Within DFT (r2SCAN), IrCuAl2 [Cmme] is found to have a ρλ figure of merit along the worst transport axis of 128 ×10⁻¹⁶ Ω m².
Within DFT (r2SCAN), Ba9Al4 [I4/m] is found to have a ρλ figure of merit along the worst transport axis of 46.3 ×10⁻¹⁶ Ω m² and a current spin polarisation P of -3 %.
Within DFT (r2SCAN), Er3Cu4Sn4 [Immm] is found to have a ρλ figure of merit along the worst transport axis of 49.2 ×10⁻¹⁶ Ω m².
ordered Sr0.5Ca0.5Bi2 [Pm] was studied in r2SCAN+rVV10, where its ρλ figure of merit along the worst transport axis equals 103 ×10⁻¹⁶ Ω m².
BaY2Se3 [P-3m1] was studied in r2SCAN+rVV10, where its ρλ figure of merit along the worst transport axis equals 29.1 ×10⁻¹⁶ Ω m².
CaMgAuAl [Amm2] was studied in DFT (r2SCAN), where its ρλ figure of merit along the worst transport axis equals 23.7 ×10⁻¹⁶ Ω m².
Hf4Ni2AsP [Pm] was studied in DFT (r2SCAN), where its ρλ figure of merit along the worst transport axis equals 48.7 ×10⁻¹⁶ Ω m².
CaPt2Au3 [P6/mmm] was studied in DFT (r2SCAN), where its ρλ figure of merit along the worst transport axis equals 17.6 ×10⁻¹⁶ Ω m².
ZrAu6Zn [C2/m] was studied in DFT (r2SCAN), where its ρλ figure of merit along the worst transport axis equals 28.8 ×10⁻¹⁶ Ω m².
Within r2SCAN+rVV10, Y6Sb3AsSe2 [C2/m] is found to have a ρλ figure of merit along the worst transport axis of 27.6 ×10⁻¹⁶ Ω m².
VRh6Ir2 [C2/m] was studied in DFT (r2SCAN), where its ρλ figure of merit along the worst transport axis equals 11.4 ×10⁻¹⁶ Ω m².
Ti2NiZn [P4/mmm] was studied in DFT (r2SCAN), where its ρλ figure of merit along the worst transport axis equals 70.7 ×10⁻¹⁶ Ω m².
Within DFT (r2SCAN), Ca8Rh2Ir [Cm] is found to have a ρλ figure of merit along the worst transport axis of 42.2 ×10⁻¹⁶ Ω m².
Pt8Ga2Ge [C2/m] was studied in DFT (r2SCAN), where its ρλ figure of merit along the worst transport axis equals 27.9 ×10⁻¹⁶ Ω m².
Within DFT (r2SCAN), ordered LaPd3As0.5P0.5 [Pmmn] is found to have a ρλ figure of merit along the worst transport axis of 25.1 ×10⁻¹⁶ Ω m².
Within DFT (r2SCAN), Zr3RhIrAuZn3 [P-6] is found to have a ρλ figure of merit along the worst transport axis of 28.3 ×10⁻¹⁶ Ω m².
Ni3PdGa3Al [R3] was studied in DFT (r2SCAN), where its ρλ figure of merit along the worst transport axis equals 22.0 ×10⁻¹⁶ Ω m².
NaLaGa4 [P-6m2] was studied in DFT (r2SCAN), where its ρλ figure of merit along the worst transport axis equals 216 ×10⁻¹⁶ Ω m².
BaAu2InGe [P4/nmm] was studied in DFT (r2SCAN), where its ρλ figure of merit along the worst transport axis equals 23.0 ×10⁻¹⁶ Ω m².
La3Mg2Sn4 [C2/m] was studied in DFT (r2SCAN), where its ρλ figure of merit along the worst transport axis equals 63.6 ×10⁻¹⁶ Ω m².
Mg3Pt12Ga [P4/mmm] was studied in DFT (r2SCAN), where its ρλ figure of merit along the worst transport axis equals 12.9 ×10⁻¹⁶ Ω m².
La2CoRu [P21/m] was studied in DFT (r2SCAN), where its ρλ figure of merit along the worst transport axis equals 69.3 ×10⁻¹⁶ Ω m².
Ca2Ni12As7 [P-6] was studied in DFT (r2SCAN), where its ρλ figure of merit along the worst transport axis equals 29.7 ×10⁻¹⁶ Ω m².
Sc2PSe [R-3m] was studied in DFT (r2SCAN), where its ρλ figure of merit along the worst transport axis equals 24.7 ×10⁻¹⁶ Ω m².